Computed values

Calculations on the Fe-Pd-Au compound FePd2Au (P4/mmm, #123) with r²SCAN yield a bulk modulus of 176 GPa. With HSE06+SOC, we obtain for Al2AsP (P-4m2) an a-axis Seebeck coefficient αa (undoped, T = 900 K) of -231 μV K⁻¹ and an undoped c-axis Seebeck coefficient at 900 K of -494 μV K⁻¹. Calculations on a self-trapped electron polaron in InAl2Sb3 (indium aluminum antimonide) (Cc, #9) with r²SCAN+rVV10 (remark: no self-trapped carrier was found) yield a trapping energy of 0.00 eV. With HSE06, we obtain for Cs2U(BO3)2 (R-3m) a maximum absolute site-projected moment within U spheres of 1.70 Bohr magnetons. With r²SCAN, we obtain for Co5Ni (C2/m) a μ0M of 1.80 T and a degree of spin polarisation at the Fermi energy of -69 %. With r²SCAN+U, we obtain for Mn5 O14 Si4 (P-1, #2) an average net Bader charge per Mn atom of 1.68 e, an average net Bader charge per Si atom of 3.32 e and an average net Bader charge per O atom of -1.55 e. With GGA-PBEsol, we obtain for N replacing C (N_C) (site 2 of 6) in Hf3Ta2NbC6 (hafnium tantalum niobium carbide) (Pmm2, #25) (doped with 8.33% nitrogen) a near-Fermi-level density of states (DOS, window half-width ≈ 0.4 eV) of 0.239 states/eV per atom. With vdW-DF-cx, we obtain for Ti3IrO (titanium iridium oxide) (Cmcm, #63) a net magnetic moment μ of 0.0 μ_B/atom. Calculations on YCo4B (P6/mmm) with GGA-PBEsol yield a net magnetic moment μ of 0.6 μ_B/atom. Measurements on YCo4B (P6/mmm) find a saturation moment per atom of 0.443 μB. With HSEsol, we obtain for the Li-Zr-Bi compound LiZrBi (P4/nmm, #129) a theoretical Eg of 0.0 eV. Calculations on Bi12SiO20(100)/monoclinic BiVO4(010) with r²SCAN+rVV10 yield an interface separation energy of 0.784 J m⁻² and a shortest film–substrate distance of 2.15 Å. With r²SCAN, we obtain for Mn2Al13 (P-1) a C45 of 3.4 GPa, a C46 of 6.0 GPa and a C56 of 6.0 GPa. Calculations on ScAuGe (scandium gold germanide) (F-43m, #216) with r²SCAN yield a shortest Au–Ge distance of 2.70 Å and a shortest Sc–Au distance of 2.70 Å. With r²SCAN, for the best-conducting or the mean polarisation, we obtain for Ti5Ta3N9 (titanium tantalum nitride) (P1, #1) (remark: above a zero of ε1 at 2.74 eV that is too damped to count) an energy of the lowest-lying plasmon mode for the most conducting or the mean polarization of 15.64 eV. With r²SCAN, we obtain for Na1 O12 P3 Sn1 Ti1 (R3c, #161) a formation energy relative to the convex hull of 4 meV/atom, a crystal binding energy relative to isolated atoms of 5.48 eV atom⁻¹, a ρ_calc of 3.35 g/cm^3 and a formation enthalpy with spin-orbit coupling of -2.518 eV atom⁻¹. With r²SCAN+rVV10 with HSE06 band edges, we obtain for MgGeAs2(110) deposited on CdSiAs2(110) (remark: not checked against measurements) a barrier height for holes going from the film to the substrate of -0.12 eV and a barrier height for electrons going from the substrate to the film of -0.06 eV. With r²SCAN, we obtain for SrAg6In4 (P-6) a bulk modulus of 67 GPa. Calculations on Al2Te5 (aluminum telluride) (C2/m, #12) with r²SCAN+rVV10 yield a Pugh ratio (K/G) of 1.47, a compressional wave velocity of 2.74 km s⁻¹, a transverse speed of sound of 1.63 km s⁻¹, an average acoustic velocity of 1.81 km s⁻¹, a TD of 169 K and a minimum lattice thermal conductivity κ_min of 0.33 W/m·K. With r²SCAN, we obtain for Mo4BeB3 (Pmm2) a CIE L* of 77, a color coordinate a* of 0.00, a b* value of 5 and a C* (CIELAB color) of 5. Calculations on Co3 F5 O1 (Cm, #8) with r²SCAN+U yield a formation energy relative to the convex hull of 46 meV/atom and a ρ_calc of 4.71 g/cm^3. With r²SCAN, we obtain for ordered Na0.25Li0.75NH2 (I-4, #82) an in-plane (ab) hole effective mass of 3.5 m0. With r²SCAN+rVV10, we obtain for melt-quenched amorphous ZnO-GeO2-WO3 (30 mol% GeO2 and 16 mol% WO3, balance ZnO) (remark: a learned potential made the glass) a density d of 5.44 g/cm^3. Calculations on a (11-20)-oriented surface of GdAlO3 (gadolinium aluminum oxide) (R-3c, #167) (top layer 2 O, then O) with r²SCAN yield an on-site magnetic moment μ of the outermost Gd atoms of 6.84 Bohr magnetons. With r²SCAN+rVV10 shifted to the HSE06 gap, we obtain for C14H15NO2S (P-1, #2) a RI (long-wavelength limit) of 1.78, a clamped-ion dielectric permittivity ε(∞) of 3.15, a refractive index at 589 nm of 1.82, an optical birefringence (λ → ∞) of 0.190, a birefringence value (Δn) at λ = 589 nm of 0.206 and a reciprocal dispersive power of 22.